compound & symmetry & theory & imaginary part of the interband dielectric function at 0.5 eV & imaginary part of the interband dielectric function at 0.75 eV & imaginary part of the interband dielectric function at 1 eV & imaginary part of the interband dielectric function at 1.25 eV & imaginary part of the interband dielectric function at 1.5 eV & imaginary part of the interband dielectric function at 2 eV \\
\hline
Ti$_2$PtAl & #71 & r2SCAN & 69 & 31 & 29 & 22 & 18 & 18 \\